compound, space group, theory, result
Cd2B, P-3m1, PBEsol, conventional cell volume (6 atoms) 94.74 Å³
Sn2Te5, C2/m, r²SCAN, conventional cell volume 514.5 Å³; number of formula units Z 2; volume per atom 36.75 Å³
K2SrWO5, Cmcm, r²SCAN, conventional cell volume 602.3 Å³; number of formula units Z 4
ordered Sn0.5Si0.5O2, C2, MACE-MPA-0 (machine-learned potential), conventional cell volume (24 atoms) 445.4 Å³
BaCaSb, P4/nmm, r²SCAN, conventional cell volume 223.6 Å³; number of formula units Z 2
Tl4CuAg3S4, I-42m, r2SCAN+rVV10, conventional cell volume 538.9 Å³; number of atoms in the cell 24; volume per atom 22.46 Å³
ordered Rb0.5K0.5Re2As2, C2/m, LDA, conventional cell volume (20 atoms) 425.5 Å³
Cu8Au(BC4N4)7(CN)4, P-42m, r²SCAN, conventional cell volume 1265 Å³; number of formula units Z 1